{"compound": "cubic intermetallic ErAuZn4", "space_group": "F-43m, #216", "method": "HSE06", "remark": "doubtful", "cell volume V [Å³]": 416.4, "number of formula units Z": 4, "volume per atom [Å³]": 17.35}
{"compound": "orthorhombic intermetallic NdVZn5", "space_group": "Pnma, #62", "method": "PBE", "cell volume V (28 atoms) [Å³]": 486.4}
{"compound": "tetragonal intermetallic NbCo3Al2", "space_group": "P4/mmm, #123", "method": "PBEsol", "cell volume V [Å³]": 72.24, "number of atoms in the cell": 6}
{"compound": "trigonal cesium copper iridium chloride (CsCuIrCl6)", "space_group": "P312, #149", "method": "PBEsol", "cell volume V (Z = 1) [Å³]": 257.8}
{"compound": "tetragonal intermetallic SrCu2Ga2", "space_group": "I4/mmm, #139", "method": "r2SCAN", "cell volume V (Z = 2) [Å³]": 189.8}
{"compound": "monoclinic hafnium ruthenium nitride (HfRuN)", "space_group": "Pm, #6", "method": "r2SCAN", "cell volume V [Å³]": 159.3, "number of atoms in the cell": 12, "volume per atom [Å³]": 13.27}
{"compound": "KZnAuSe2", "space_group": "Cmme", "method": "MS1", "cell volume V (20 atoms) [Å³]": 547.1}
{"compound": "monoclinic intermetallic Ni3Cu2Al2", "space_group": "C2/m, #12", "method": "r2SCAN", "cell volume V [Å³]": 162.0, "number of atoms in the cell": 14}
{"compound": "zinc-blende GaAs", "space_group": "F-43m, #216", "method": "PBEsol", "cell volume V (Z = 4) [Å³]": 181.7}
{"compound": "tetragonal bismuth tin oxide (Bi2Sn2O5)", "space_group": "P-4m2, #115", "method": "r2SCAN+rVV10", "cell volume V (9 atoms) [Å³]": 154.5}
{"compound": "Ba4Ru3O10", "space_group": "Cmce", "method": "RPBE", "cell volume V [Å³]": 1061, "number of atoms in the cell": 68, "volume per atom [Å³]": 15.60}
{"compound": "W3NbS7Se", "space_group": "P3m1", "method": "PBE+D3(BJ)", "cell volume V [Å³]": 215.6, "number of atoms in the cell": 12}
{"compound": "rhombohedral intermetallic NiAu2AgIn2", "space_group": "R3m, #160", "method": "PBEsol", "cell volume V (hexagonal axes) [Å³]": 359.9, "number of formula units Z": 3}
{"compound": "Th3P4-type La3Te4", "method": "r2SCAN", "cell volume V (28 atoms) [Å³]": 917.1, "volume per atom [Å³]": 32.75}
{"compound": "tetragonal intermetallic Eu2Au2Al", "space_group": "P4/mbm, #127", "method": "PBE+U", "cell volume V (Z = 2) [Å³]": 261.9, "volume per atom [Å³]": 26.19}
{"compound": "AgGaO2", "space_group": "Pna21", "method": "HSE06", "cell volume V (Z = 4) [Å³]": 221.0}